Calculated properties

orthorhombic CeEuAgTe2Se [Cmcm, orthorhombic]; r2SCAN+rVV10; energy above hull: 30 meV/atom; cohesive energy: 4.46 eV/atom; density: 6.97 g/cm³; formation energy with spin-orbit coupling: -1.505 eV/atom
trigonal rubidium sodium mercury fluoride RbNaHgF6 [P312, trigonal]; DFT (r2SCAN); energy above hull: 25 meV/atom; cohesive energy: 2.79 eV/atom; density: 4.02 g/cm³; formation energy with spin-orbit coupling: -1.960 eV/atom
triclinic scandium titanium oxide Sc3TiO6 [P-1, triclinic]; r2SCAN+U; energy above hull: 4 meV/atom; density: 3.96 g/cm³
Pm2TbHoN4 [P2/m]; DFT (r2SCAN) (remark: 4f levels left out); energy above hull: 18 meV/atom; density: 8.91 g/cm³